DFT results

Cd4HgSe2Te3 (space group R3m) (uniaxially strained by +3.6% along [11-20]) was studied in hybrid DFT (HSE06), where its mean transverse strain equals -1.204 %.

Within DFT (r2SCAN), tetragonal rutile vanadium dioxide (uniaxially strained by -1% along [110]) is found to have a mean transverse strain of 0.144 %.

Within DFT-PBEsol, URuGa5 (space group P4/mmm) (+2.4% uniaxial strain along [001]) is found to have a mean transverse strain of -0.866 %.

MgCd3S4 (space group P3m1) (uniaxially strained by -1.5% along [0001]) was studied in DFT (r2SCAN), where its mean transverse strain equals 0.491 %.

Hg5Se4Te (space group P3m1) (uniaxially strained by -1.5% along [0001]) was studied in DFT (r2SCAN), where its mean transverse strain equals 0.465 %.

Sr2Ga2Al2TeS7 (space group Cm) (uniaxially strained by +2.4% along [100]) was studied in DFT (r2SCAN), where its mean transverse strain equals -0.473 %.

alpha-ZnP2 (space group P43212) (-0.75% uniaxial strain along [001]) was studied in DFT (r2SCAN), where its mean transverse strain equals 0.204 %.

Within r2SCAN+rVV10, GeSb2Se4 (space group R-3m) (-2.25% uniaxial strain along [0001]) is found to have a mean transverse strain of 0.445 %.

Within hybrid DFT (HSE06), barium zincate (BaZnO2) (space group P3121) (uniaxially strained by -3% along [1-100]) is found to have a mean transverse strain of 1.042 %.

Within hybrid DFT (HSE06), ZnCd2Se3 (space group P3m1) (uniaxially strained by -2% along [0001]) is found to have a mean transverse strain of 0.608 %.

Ba2SSe (space group R-3m) (-2.4% uniaxial strain along [0001]) was studied in hybrid DFT (HSE06), where its mean transverse strain equals 0.760 %.

87R-silicon carbide (uniaxially strained by -0.75% along [1-100]) was studied in hybrid DFT (HSE06), where its mean transverse strain equals 0.112 %.